Simulation summary

CsCl-type CsI; PW91; cell volume: 101.0 Å³; number of atoms in the cell: 2
Nb3Ru4Ir (I4/mmm, no. 139); SevenNet-0 (machine-learned potential); cell volume (16 atoms): 249.0 Å³; volume per atom: 15.56 Å³
NbCuSi (Pnma, no. 62); r2SCAN; cell volume: 167.2 Å³; number of formula units Z: 4
Pt2Ni (I4/mmm, no. 139); PBEsol; cell volume: 81.49 Å³; number of formula units Z: 2
Si6C3Sn2Ge (Cm, no. 8); r2SCAN; cell volume (Z = 2): 414.1 Å³
La5Pb2O12 (C2/m, no. 12); r2SCAN; cell volume: 626.1 Å³; number of formula units Z: 2
Sr3CaIr8 (R3m, no. 160); r2SCAN; cell volume (hexagonal axes): 673.9 Å³; number of formula units Z: 3
NaLi3(SO4)2 (C2); HSE06; cell volume: 322.8 Å³; number of formula units Z: 2
ordered Ba0.5Sr0.5TiN2 (P4mm, no. 99); r2SCAN; cell volume (8 atoms): 122.1 Å³
SrCdH4F8 (F222, no. 22); HSE06; cell volume: 647.3 Å³; number of atoms in the cell: 56
HfZrS3Te (P3m1); vdW-DF2; cell volume (6 atoms): 163.3 Å³
SrNiAl2 (R3m, no. 160); r2SCAN+rVV10; cell volume (hexagonal axes, Z = 3): 263.5 Å³
TiZrCN (P4/mmm, no. 123); r2SCAN; cell volume: 45.58 Å³; number of formula units Z: 1; volume per atom: 11.39 Å³
MgLa3Y2 (P4/mmm, no. 123); PBEsol; cell volume (Z = 1): 191.5 Å³
In2GaAlN4 (I-4); GFN1-xTB (tight binding); cell volume: 234.7 Å³; number of formula units Z: 2
CdHgC2S6 (R-3); PET-OMat-S (machine-learned potential); cell volume (hexagonal axes): 641.1 Å³; number of atoms in the cell: 30
Ga3AsBi2 (P3m1); optPBE-vdW; cell volume (Z = 1): 183.5 Å³
Sr2HfTiO6 (Amm2, no. 38); r2SCAN; cell volume: 261.0 Å³; number of formula units Z: 2
Cu2TiAl (Fm-3m); r2SCAN; cell volume: 213.6 Å³; number of formula units Z: 4
CrVO4-type InPO4 (Cmcm); r2SCAN; cell volume: 291.8 Å³; number of atoms in the cell: 24
KSrI2Br (Cmcm, no. 63); r2SCAN+rVV10; cell volume (20 atoms): 793.4 Å³
RbInO2 (I-42d, no. 122); r2SCAN; cell volume: 308.0 Å³; number of atoms in the cell: 16
YCu2Si2 (I4/mmm, no. 139); r2SCAN; cell volume (Z = 2): 155.8 Å³; volume per atom: 15.58 Å³
SrB12Si (P4/mmm, no. 123); SevenNet-l3i5 (machine-learned potential); cell volume (Z = 1): 144.7 Å³